Calculated properties

formula	symmetry	functional	result
ZrSnS2Te2	Cm	HSE06+D3(BJ)	calculated band-gap energy 0.00 eV
BaPdPtGa2	P4/nmm	r2SCAN meta-GGA	Ba-5d N(E_F) per eV per Ba atom 0.51; Pd-4d N(E_F) per eV per Pd atom 0.26; Pt-5d N(E_F) per eV per Pt atom 0.29; Ga-4s N(E_F) per eV per Ga atom 0.080; Ga-4p N(E_F) per eV per Ga atom 0.63